DFT results

orthorhombic LaNiAg (space group Pnma, No. 62) was studied in r2SCAN, where its magnetic moment equals 0.00 μB per formula unit.

Within r2SCAN, tetragonal V2CrNi (space group P4/mmm, No. 123) is found to have a magnetic moment of 1.74 μB per formula unit.

Within r2SCANh, rhombohedral Ag16HfTa14MoO48 (space group R3, No. 146) is found to have a magnetic moment of 0.00 μB per formula unit.

Within r2SCAN, tetragonal NbBi (space group P4/nmm, No. 129) is found to have a magnetic moment of 0.00 μB per formula unit.

tetragonal SmCo2Ge2 (space group I4/mmm, No. 139) was studied in PBEsol (remark: 4f moments left out), where its magnetic moment equals 0.00 μB per formula unit.

Within PBEsol, rhombohedral LiSmS2 (space group R-3m, No. 166) (remark: other calculations of this phase find no net moment) is found to have a magnetic moment of 5.0 μB per formula unit.

Within PBE, ScCrO3 (space group Pnma) is found to have a magnetic moment of 0.00 μB per formula unit.

Within r2SCAN+rVV10, monoclinic CsNaRu2O6 (space group C2/m, No. 12) is found to have a magnetic moment of 0.00 μB per formula unit.

Within r2SCAN+rVV10, rhombohedral K2As (space group R-3m, No. 166) is found to have a magnetic moment of 0.00 μB per formula unit.

monoclinic Rb2K2OsO4 (space group C2/m, No. 12) was studied in r2SCAN, where its magnetic moment equals 0.00 μB per formula unit.

Within LDA, monoclinic Na2MoCl2F4 (space group C2/m, No. 12) (remark: another spin order may be lower) is found to have a magnetic moment of 2.00 μB per formula unit.

Within PBE, Ti5CoSb3 (space group P63/mcm) is found to have a magnetic moment of 0.00 μB per formula unit.

orthorhombic ScRuB4 (space group Cmmm, No. 65) was studied in r2SCAN, where its magnetic moment equals 0.00 μB per formula unit.

orthorhombic Na2NiAlO4 (space group Imma, No. 74) was studied in r2SCAN, where its magnetic moment equals 0.00 μB per formula unit.

Within r2SCAN, rhombohedral Ca3Ir3Ge5 (space group R3m, No. 160) is found to have a magnetic moment of 0.00 μB per formula unit.

triclinic Sc2Au3P4 (space group P-1, No. 2) was studied in r2SCAN+rVV10, where its magnetic moment equals 0.00 μB per formula unit.

tetrataenite (NiFe) was studied in PBEsol, where its magnetic moment equals 3.26 μB per formula unit.

MgPdI4 (space group Cm) was studied in r2SCAN+rVV10, where its magnetic moment equals 0.00 μB per formula unit.

Within r2SCAN+rVV10, orthorhombic BaSI (space group Immm, No. 71) is found to have a magnetic moment of 0.00 μB per formula unit.

Within rVV10, Ru4S3OCl4 (space group P3m1) (remark: another spin order may be lower) is found to have a magnetic moment of 0.98 μB per formula unit.

Within r2SCAN, Zn3CuO4 (space group P-43m) (remark: another spin order may be lower) is found to have a magnetic moment of 1.00 μB per formula unit.

Within r2SCAN, cubic Ba2CrMnO6 (space group Fm-3m, No. 225) is found to have a magnetic moment of 1.0 μB per formula unit.

Within PBEsol, orthorhombic Co5Ni3 (space group Cmmm, No. 65) is found to have a magnetic moment of 9.95 μB per formula unit.

monoclinic Cu2GaAlTe2S2 (space group C2, No. 5) was studied in HSE06, where its magnetic moment equals 0.00 μB per formula unit.

Within PBE0, tetragonal BaTe3 (space group P-421m, No. 113) is found to have a magnetic moment of 0.00 μB per formula unit.

tetragonal CdIn4I4Br2 (space group P4/mnc, No. 128) was studied in HSEsol, where its magnetic moment equals 0.00 μB per formula unit.

YReCo4 (space group F-43m) was studied in r2SCAN (remark: doubtful: two programs disagree under PBEsol; another spin order may be lower), where its magnetic moment equals 8.19 μB per formula unit.

Within HSE06, orthorhombic Fe5CoPd3Pt (space group Pmm2, No. 25) (remark: another spin order may be lower) is found to have a magnetic moment of 19.34 μB per formula unit.

Within r2SCAN+rVV10, tetragonal Rb2CuMnCl6 (space group I4/mmm, No. 139) is found to have a magnetic moment of 4.0 μB per formula unit.

Within r2SCAN, tetragonal CeCuSb2 (space group P4/nmm, No. 129) is found to have a magnetic moment of 0.00 μB per formula unit.

Within r2SCAN+rVV10, monoclinic KLiNpSe3 (space group P21/m, No. 11) is found to have a magnetic moment of 0.00 μB per formula unit.

cubic Ca3LaTe4 (space group Pm-3m, No. 221) was studied in r2SCAN, where its magnetic moment equals 0.00 μB per formula unit.